First-principles data

Compound & Space group & Method & Energy above hull (E_hull) [meV atom⁻¹] & Cohesive energy (E_coh) [eV/atom] & ρ_calc [g/cm^3] \\
\hline
Sr₂Ga₂SiO₇ & No. 4 & r2SCAN & 0.0 & 5.64 & 4.47 \\